Computed values

SrAu9Bi2 [No. 166]
functional: r2SCAN
abs(CQ) for Bi: 105 MHz
highest ν_NQR(Bi): 17.5 MHz

Cs4Cu3F10 [No. 5]
functional: r2SCAN
elastic constant C44: 13.2 GPa
elastic constant C55: 18.1 GPa
elastic constant C66: 12.1 GPa
elastic constant C15: 0.6 GPa
elastic constant C25: 2.5 GPa
elastic constant C35: 7.5 GPa